Ca2Mg3Si4 in #12
functional: DFT (r2SCAN)
avg. Bader charge (Ca): 1.39 e
avg. Bader charge (Mg): 1.52 e
avg. Bader charge (Si): -1.83 e